Calculated properties

NbWS2Se2 [P3m1] | GFN1-xTB (tight binding) | volume of the unit cell 208.3 Å³ | number of formula units Z 2
CuMnO(PO4) [C2/c, No. 15] | r2SCAN | conventional cell volume (32 atoms) 352.6 Å³ | volume per atom 11.02 Å³
Ir2ZnSi2 [P-3m1, No. 164] | PET-MAD-S 1.6 (machine-learned potential) | cell volume V 73.06 Å³ | number of atoms in the cell 5 | volume per atom 14.61 Å³
NaZn2InTe4 [I-42m] | r2SCAN+rVV10 | unit cell volume 518.2 Å³ | number of atoms in the cell 16
ordered Mg0.25Cd0.5Hg0.25S [I-42m, No. 121] | r2SCAN | cell volume V 396.9 Å³ | number of atoms in the cell 16 | volume per atom 24.81 Å³
XeCl2 [P42/mnm, No. 136] | r2SCAN+D3 | volume of the unit cell 290.9 Å³ | number of atoms in the cell 6 | volume per atom 48.48 Å³
AlIn3 [I4/mmm, No. 139] | LDA | unit-cell volume 183.1 Å³ | number of formula units Z 2 | volume per atom 22.88 Å³
Tm3YO6 [Ia-3, No. 206] | HSE06 | cell volume 1137 Å³ | number of atoms in the cell 80
orthorhombic PtSi | HISS | unit cell volume 118.0 Å³ | number of formula units Z 4 | volume per atom 14.75 Å³
ScZr2In [P4/mmm, No. 123] | r2SCAN+rVV10 | cell volume V 88.80 Å³ | number of atoms in the cell 4 | volume per atom 22.20 Å³
MgCd4Hg3Se8 [P3m1, No. 156] | r2SCAN | unit cell volume 461.0 Å³ | number of formula units Z 1
CsCl-type CaHg [Pm-3m, No. 221] | PBE | unit cell volume 54.86 Å³ | number of atoms in the cell 2
WP3 [Pnma, No. 62] | r2SCAN | unit cell volume (Z = 4) 258.7 Å³
MoAlO4 [Cmmm, No. 65] | PBEsol | cell volume V 118.1 Å³ | number of atoms in the cell 12
Zn5Se4Te [I-4m2, No. 119] | LDA | unit-cell volume 457.5 Å³ | number of formula units Z 2 | volume per atom 22.88 Å³
ScZrSnC [P-6m2] | optB88-vdW | cell volume V 145.4 Å³ | number of atoms in the cell 8